Calculated properties

| Crystal | Space group | Functional | Real part of the relative permittivity at 633 nm | Dielectric loss factor ε″ at 633 nm wavelength |
|---|---|---|---|---|
| AgNbSe2 | P6_3/mmc | r2SCAN | 5.4 | 8.0 |
| Hf4PTe5 | C2/m | r²SCAN+rVV10 | 7.5 | 19 |
| La6Ru2Zn | C2/m | r2SCAN | -4.0 | 22 |
| K2LiZnF6 | Fm-3m | r2SCAN | 1.2 | 0.09 |
| ScAuZn11 | C2/m | r2SCAN | -6.0 | 24 |
| Mg4Rh2SnSi | P-6m2 | r2SCAN | -1.2 | 16 |
| hexagonal Mn3Ge | P6_3/mmc | r2SCAN | 2.0 | 19 |
| Ca6AuGa5 | Cmmm | r2SCAN | -11 | 11 |
| CrCoIrAl | F-43m | r2SCAN | 19 | 17 |
| MgPd4In | Cmmm | r2SCAN | -7.6 | 12 |
| La3Os | Pnma | r2SCAN | -1.9 | 21 |
| Rh9Ir2Cu | P4/mmm | r2SCAN | -35 | 34 |